{"compound": "amorphous HfO2", "system": "P on Hf's site, mean over sites", "method": "r2SCAN meta-GGA", "remark": "the same calculation in HSE06 failed its lab check; a learned potential made the glass", "(0/+) donor level above the valence band [eV]": 3.71, "(-/0) acceptor level above the valence band [eV]": 1.92, "(-/+) transition level above the valence band [eV]": 2.81}
{"compound": "BiScS₃ (bismuth scandium sulfide)", "space_group": "#11", "system": "F_S, 2e site (0.52, 0.25, 0.36)", "method": "HSE06 hybrid DFT", "(0/+) donor level above the valence band [eV]": 1.80, "(0/+) donor level below the conduction band [eV]": 0.01}
{"compound": "RuAsSe", "space_group": "#4", "system": "F_Se, position 2a, x/a = 0.35, y/b = 0.88, z/c = 0.88", "method": "r2SCAN with HSE06 band edges", "(0/+) donor level above the valence band [eV]": 0.87, "(0/+) donor level below the conduction band [eV]": 0.82, "(-/0) acceptor level above the valence band [eV]": 0.95, "(-/0) acceptor level below the conduction band [eV]": 0.74}
{"compound": "wurtzite AlN", "system": "Ge_Al-Li_Al complex", "method": "HSE06 hybrid DFT", "(0/+) donor level above the valence band [eV]": 0.65, "(0/+) donor level below the conduction band [eV]": 4.95, "(-/0) acceptor level above the valence band [eV]": 1.35, "(-/0) acceptor level below the conduction band [eV]": 4.25}
{"compound": "Ga₂TeSe₂", "space_group": "#109", "system": "Seᵢ", "method": "r2SCAN+rVV10 with HSE06 band edges", "remark": "further charges may be stable", "(0/+) donor level above the valence band [eV]": 0.23, "(0/+) donor level below the conduction band [eV]": 2.29, "(2-/0) transition level above the valence band [eV]": 2.11, "(2-/0) transition level below the conduction band [eV]": 0.41}
{"compound": "Bi₂Sr₂O₂Se₃", "space_group": "#12", "system": "Hᵢ", "method": "r2SCAN with HSE06 band edges", "(-/+) transition level above the valence band [eV]": 1.28, "(-/+) transition level below the conduction band [eV]": 0.41}
{"compound": "MgMoO₄·H₂O", "space_group": "#2", "system": "F_O, Wyckoff position 2i (0.14, 0.63, 0.83)", "method": "HSE06 hybrid DFT", "(0/+) donor level above the valence band [eV]": 3.92, "(0/+) donor level below the conduction band [eV]": 1.77}
{"compound": "Sr2CuGaO3S", "space_group": "P4/nmm", "system": "O vacancy, site 4f at 0.75 0.25 0.29", "method": "DD-RSH-CAM", "remark": "further charges may be stable", "(+/2+) double donor level above the valence band [eV]": 1.68, "(+/2+) double donor level below the conduction band [eV]": 1.41, "(0/+) donor level above the valence band [eV]": 1.74, "(0/+) donor level below the conduction band [eV]": 1.35}
{"compound": "Sr6TiO8", "space_group": "Fm-3m", "system": "N on O's site, site 24e at 0.2 0 0", "method": "HSE06 hybrid DFT", "remark": "further charges may be stable", "(0/3+) transition level above the valence band [eV]": 1.78, "(0/3+) transition level below the conduction band [eV]": 2.97, "(-/0) acceptor level above the valence band [eV]": 1.79, "(-/0) acceptor level below the conduction band [eV]": 2.96}
{"compound": "cubic diamond (C)", "system": "S_C-S_C complex", "method": "HSE06 hybrid DFT", "(+/2+) double donor level above the valence band [eV]": 2.88, "(+/2+) double donor level below the conduction band [eV]": 2.42, "(0/+) donor level above the valence band [eV]": 3.22, "(0/+) donor level below the conduction band [eV]": 2.08, "(-/0) acceptor level above the valence band [eV]": 3.97, "(-/0) acceptor level below the conduction band [eV]": 1.33}
{"compound": "sapphire (Al₂O₃)", "system": "Hᵢ-Oᵢ complex", "method": "PBE0", "remark": "the host may rearrange around H_i–O_i(+3)", "(2+/3+) triple donor level above the valence band [eV]": 0.43}
{"compound": "MgCa₂Li₄Si₂N₆", "space_group": "#12", "system": "V_N, crystallographic position 8j, x/a = 0.18, y/b = 0.14, z/c = 0.25", "method": "HSE06 hybrid DFT", "remark": "further charges may be stable", "(-/0) acceptor level above the valence band [eV]": 3.86, "(-/0) acceptor level below the conduction band [eV]": 0.73, "(3-/-) transition level above the valence band [eV]": 4.06, "(3-/-) transition level below the conduction band [eV]": 0.52}
{"compound": "Bi₄SnS₇ (bismuth tin sulfide)", "space_group": "#164", "system": "V_S, Wyckoff 2d, x = 1/3, y = 2/3, z = 0.92", "method": "r2SCAN+rVV10 with HSE06 band edges", "remark": "further charges may be stable", "(+/2+) double donor level above the valence band [eV]": 1.07, "(+/2+) double donor level below the conduction band [eV]": 0.00, "(0/+) donor level above the valence band [eV]": 1.07, "(0/+) donor level below the conduction band [eV]": 0.00}
{"compound": "Cu₂BiLaO₂S₂", "space_group": "#99", "system": "V_O", "method": "HSE06 hybrid DFT", "remark": "further charges may be stable", "(0/2+) transition level above the valence band [eV]": 0.76, "(0/2+) transition level below the conduction band [eV]": 0.66}
{"compound": "cubic antiperovskite K₃OI", "system": "Kᵢ", "method": "r2SCAN+rVV10 with HSE06 band edges", "(0/+) donor level above the valence band [eV]": 2.30, "(0/+) donor level below the conduction band [eV]": 0.08}
{"compound": "ordered Hg₀.₂₅Cd₀.₇₅Se", "space_group": "#215", "system": "Se_Cd", "method": "r2SCAN+rVV10 with HSE06 band edges", "(+/2+) double donor level above the valence band [eV]": 0.23, "(+/2+) double donor level below the conduction band [eV]": 0.84, "(0/+) donor level above the valence band [eV]": 0.40, "(0/+) donor level below the conduction band [eV]": 0.66}
{"compound": "VCa₂O₄Cl", "space_group": "#57", "system": "Cl_O, 8e site (0.46, 0.23, 0.62)", "method": "r2SCAN with HSE06 band edges", "remark": "further charges may be stable", "(0/+) donor level above the valence band [eV]": 3.04, "(0/+) donor level below the conduction band [eV]": 1.89}
{"compound": "IrS₂ (iridium sulfide)", "space_group": "#62", "system": "As_S, 4c site (0.26, 0.25, 0.68)", "method": "r2SCAN with HSE06 band edges", "(-/0) acceptor level above the valence band [eV]": 0.05, "(-/0) acceptor level below the conduction band [eV]": 1.08}
{"compound": "emplectite (CuBiS₂)", "system": "Hᵢ", "method": "r2SCAN+rVV10 with HSE06 band edges", "(-/+) transition level above the valence band [eV]": 0.87, "(-/+) transition level below the conduction band [eV]": 0.43}
{"compound": "a-O-In-Ga-Zn (14.3 at.% In, 14.3 at.% Ga and 14.3 at.% Zn, balance O)", "system": "Ru_i, site-averaged", "method": "r2SCAN meta-GGA", "remark": "the same calculation in HSE06 failed its lab check; a learned potential made the glass; only 3 of 6 sites gave a value", "(0/+) donor level above the valence band [eV]": 2.08, "(0/2+) transition level above the valence band [eV]": 2.13}
{"compound": "SrSeO3", "space_group": "P21/c", "system": "Y on Sr's site", "method": "r2SCAN+rVV10 with HSE06 band edges", "(-/+) transition level above the valence band [eV]": 3.57, "(-/+) transition level below the conduction band [eV]": 2.32}
{"compound": "MgB₉N", "space_group": "#166", "system": "O_N", "method": "r2SCAN with HSE06 band edges", "remark": "further charges may be stable", "(0/+) donor level above the valence band [eV]": 2.34, "(0/+) donor level below the conduction band [eV]": 0.03}
{"compound": "SbP5O14", "space_group": "Pnma", "system": "S on O's site, site 8d at 0.01 0.63 0.16", "method": "HSE06 hybrid DFT", "(+/2+) double donor level above the valence band [eV]": 0.99, "(+/2+) double donor level below the conduction band [eV]": 5.33, "(0/+) donor level above the valence band [eV]": 1.04, "(0/+) donor level below the conduction band [eV]": 5.28}
{"compound": "AgCuCdSiS4", "space_group": "I-4", "system": "F on S's site", "method": "r2SCAN with HSE06 band edges", "(0/+) donor level above the valence band [eV]": 1.79, "(0/+) donor level below the conduction band [eV]": 0.33, "(-/0) acceptor level above the valence band [eV]": 1.94, "(-/0) acceptor level below the conduction band [eV]": 0.18}
{"compound": "Cd4BeS5", "space_group": "I-4", "system": "V on Cd's site", "method": "HSE06 hybrid DFT", "(0/+) donor level above the valence band [eV]": 1.68, "(0/+) donor level below the conduction band [eV]": 0.91}
{"compound": "diamond cubic Si", "space_group": "#227", "system": "N_Si-Zn_Si complex", "method": "HSE06 hybrid DFT", "(-/0) acceptor level above the valence band [eV]": 0.25, "(-/0) acceptor level below the conduction band [eV]": 0.89}
{"compound": "CsYCdSe₃ (cesium yttrium cadmium selenide)", "space_group": "#63", "system": "Li_Cd", "method": "r2SCAN+rVV10 with HSE06 band edges", "remark": "further charges may be stable", "(-/0) acceptor level above the valence band [eV]": 0.52, "(-/0) acceptor level below the conduction band [eV]": 2.61}
{"compound": "Ba₅SrO₆ (barium strontium oxide)", "space_group": "#12", "system": "F_O, crystallographic position 8j, x/a = 0.24, y/b = 0.34, z/c = 0.74", "method": "HSE06 hybrid DFT", "(0/+) donor level above the valence band [eV]": 3.48, "(0/+) donor level below the conduction band [eV]": 0.00}
{"compound": "Ag3PS4", "space_group": "Pmn21", "system": "Ag vacancy, site 4b at 0.22 0.3 0.45", "method": "HSE06 hybrid DFT", "(-/0) acceptor level above the valence band [eV]": 0.14, "(-/0) acceptor level below the conduction band [eV]": 2.10}
{"compound": "Al₄GeO₈", "space_group": "#12", "system": "V_O, Wyckoff position 4i (0.36, 0, 0.54)", "method": "r2SCAN with HSE06 band edges", "remark": "further charges may be stable", "(0/2+) transition level above the valence band [eV]": 3.92, "(0/2+) transition level below the conduction band [eV]": 2.03}
{"compound": "ScSbTe₃", "space_group": "#62", "system": "Zr_Sc", "method": "HSE06 hybrid DFT", "(0/+) donor level above the valence band [eV]": 1.05, "(0/+) donor level below the conduction band [eV]": 0.10}
{"compound": "Zn₃BeO₄ (zinc beryllium oxide)", "space_group": "#31", "system": "Al_Be", "method": "HSE06 hybrid DFT", "(0/+) donor level above the valence band [eV]": 3.43, "(0/+) donor level below the conduction band [eV]": 0.06}